At the DFT (r2SCAN) level, SrY$_{4}$S$_{6}$ [Cmcm] shows a C$_{11}$ of 143 GPa, a C$_{12}$ of 55.3 GPa, a C$_{13}$ of 38.0 GPa, a C$_{22}$ of 116 GPa, a C$_{23}$ of 50.5 GPa and a C$_{33}$ of 115 GPa.
According to DFT (r2SCAN), TbNiIn$_{2}$ [Cmcm] has a C$_{11}$ of 141 GPa, a C$_{12}$ of 57.4 GPa, a C$_{13}$ of 87.8 GPa, a C$_{22}$ of 137 GPa, a C$_{23}$ of 54.7 GPa and a C$_{33}$ of 132 GPa.
At the r2SCAN+rVV10 level, Ba2GaSbO [P21/m] shows a C$_{44}$ of 34.8 GPa, a C$_{55}$ of 12.8 GPa, a C$_{66}$ of 23.5 GPa, a C$_{15}$ of 4.6 GPa, a C$_{25}$ of 0.1 GPa and a C$_{35}$ of 5.9 GPa.
At the r2SCAN+rVV10 level, C$_{10}$H$_{20}$Cl$_{2}$CuN$_{4}$O$_{10}$ [P$\bar{1}$] shows a C$_{11}$ of 29.6 GPa, a C$_{12}$ of 14.8 GPa, a C$_{13}$ of 13.4 GPa, a C$_{22}$ of 55.4 GPa, a C$_{23}$ of 17.7 GPa and a C$_{33}$ of 30.8 GPa.
According to r2SCAN+rVV10, BaRh$_{2}$Sb [R$\bar{3}$m] has a C$_{11}$ of 159 GPa, a C$_{12}$ of 69.9 GPa, a C$_{13}$ of 33.5 GPa, a C$_{33}$ of 96.2 GPa, a C$_{44}$ of 13.6 GPa and a C$_{14}$ of -1.5 GPa.
According to DFT (r2SCAN), Sc$_{3}$PdGaAl$_{2}$Ge$_{2}$ [Amm2] has a C$_{11}$ of 193 GPa, a C$_{12}$ of 70.7 GPa, a C$_{13}$ of 71.7 GPa, a C$_{22}$ of 183 GPa, a C$_{23}$ of 64.9 GPa and a C$_{33}$ of 173 GPa.
According to DFT (r2SCAN), ScCoRh$_{2}$Ga$_{4}$ [R$\bar{3}$m] has a C$_{11}$ of 247 GPa, a C$_{12}$ of 116 GPa, a C$_{13}$ of 86.4 GPa, a C$_{33}$ of 128 GPa, a C$_{44}$ of 58.5 GPa and a C$_{14}$ of -37.4 GPa.
According to DFT (r2SCAN), AgZnAl14 [Amm2] has a C$_{44}$ of 38.8 GPa, a C$_{55}$ of 29.7 GPa and a C$_{66}$ of 29.5 GPa.
According to r2SCAN+rVV10, Rb$_{2}$Mn$_{2}$C$_{12}$O$_{12}$·2H$_{2}$O [P2$_{1}$/c] has a C$_{44}$ of 12.3 GPa, a C$_{55}$ of 21.4 GPa, a C$_{66}$ of 19.5 GPa, a C$_{15}$ of -1.9 GPa, a C$_{25}$ of 0.9 GPa and a C$_{35}$ of 5.3 GPa.
According to DFT (r2SCAN), Bi$_{6}$HfO$_{8}$(PO$_{4}$)$_{2}$ [C2] has a C$_{46}$ of 1.8 GPa.
At the DFT (r2SCAN) level, Sr$_{2}$Cu(BO$_{3}$)$_{2}$ [C2/m] shows a C$_{11}$ of 64.5 GPa, a C$_{12}$ of 57.3 GPa, a C$_{13}$ of 41.7 GPa, a C$_{22}$ of 318 GPa, a C$_{23}$ of 69.8 GPa and a C$_{33}$ of 172 GPa.
At the DFT (r2SCAN) level, gamma-Na$_{2}$ZrF$_{6}$ shows a C$_{11}$ of 85.6 GPa, a C$_{12}$ of 32.2 GPa, a C$_{13}$ of 27.0 GPa, a C$_{22}$ of 72.0 GPa, a C$_{23}$ of 27.4 GPa and a C$_{33}$ of 93.1 GPa.
At the DFT (r2SCAN) level, monazite-type CaSeO$_{4}$ [P2$_{1}$/c] shows a C$_{11}$ of 124 GPa, a C$_{12}$ of 33.1 GPa, a C$_{13}$ of 47.7 GPa, a C$_{22}$ of 118 GPa, a C$_{23}$ of 54.8 GPa and a C$_{33}$ of 116 GPa.
According to DFT (r2SCAN), Cu$_{7}$GaAl$_{4}$ [P$\bar{1}$] has a C$_{24}$ of -1.7 GPa, a C$_{25}$ of 10.7 GPa, a C$_{26}$ of -2.1 GPa, a C$_{34}$ of -0.6 GPa, a C$_{35}$ of -0.4 GPa and a C$_{36}$ of -4.3 GPa.
At the DFT (r2SCAN) level, NbGaGe [Cmcm] shows a C$_{44}$ of 102 GPa, a C$_{55}$ of 141 GPa and a C$_{66}$ of 88.0 GPa.
According to DFT (r2SCAN), BaCuSn [C2/m] has a C$_{11}$ of 55.5 GPa, a C$_{12}$ of 21.3 GPa, a C$_{13}$ of 25.3 GPa, a C$_{22}$ of 96.5 GPa, a C$_{23}$ of 22.2 GPa and a C$_{33}$ of 52.0 GPa.